Calculated properties

Within DFT-PBEsol, InGa2PAs2 (No. 119) is found to have a unit cell volume (Z = 2) of 282.1 Å³. Within r2SCAN+rVV10, MgBi2 (Cmcm) is found to have a unit cell volume (12 atoms) of 346.7 Å³. Within DFT-HSE06, Ta3Nb2W (No. 65) is found to have a unit cell volume (Z = 2) of 210.8 Å³. Within DFT-r2SCAN, Sc2Ge2O7 (Fd-3m) is found to have a unit cell volume (Z = 8) of 887.0 Å³ and a volume per atom of 10.08 Å³. Within DFT-PBE, InGaNAs (No. 156) is found to have a unit cell volume of 78.71 Å³ and a number of atoms in the cell of 4. NiAs-type SnCu was studied in optB88-vdW, where its unit cell volume equals 78.33 Å³, its number of atoms in the cell equals 4 and its volume per atom equals 19.58 Å³. Within DFT-r2SCAN, Ti4CoNi3Ge4 (No. 121) is found to have a unit cell volume (24 atoms) of 333.3 Å³. Within PET-OMat-S (machine-learned potential), B2 AlCo (Pm-3m) is found to have a unit cell volume (2 atoms) of 23.18 Å³.